melt-quenched amorphous HfO (atomic ratio Hf:O = 33.3:66.7), O interstitial by HSE (remark: this method failed its lab check; a learned potential made the glass) => σ of ε(+1/0) − E_VBM over sites 0.17 eV, σ of ε(0/-1) − E_VBM over sites 0.26 eV, σ of ε(-1/-2) − E_VBM over sites 0.17 eV, σ of ε(0/-2) − E_VBM over sites 0.15 eV
melt-quenched amorphous AlN (atomic ratio Al:N = 50:50), H interstitial by HSE (remark: this method failed its lab check in oxides; a learned potential made the glass; the carrier often lies away from the defect) => σ of ε(+1/0) − E_VBM over sites 0.40 eV, σ of ε(0/-1) − E_VBM over sites 0.52 eV
melt-quenched amorphous AlHfO (atomic ratio Al:Hf:O = 25:12.5:62.5), Cl replacing O by HSE (remark: this method failed its lab check; a learned potential made the glass; the carrier often lies away from the defect) => σ of ε(+1/0) − E_VBM over sites 0.27 eV, σ of ε(0/-1) − E_VBM over sites 0.40 eV, σ of ε(+1/-1) − E_VBM over sites 0.21 eV
melt-quenched amorphous SnO (atomic ratio Sn:O = 33.3:66.7), C replacing O by HSE (remark: this method failed its lab check; a learned potential made the glass; only 2 of 6 sites gave a value) => σ of ε(+2/+1) − E_VBM over sites 0.03 eV, σ of ε(+1/0) − E_VBM over sites 0.08 eV, σ of ε(-1/-2) − E_VBM over sites 0.41 eV, σ of ε(0/-2) − E_VBM over sites 0.12 eV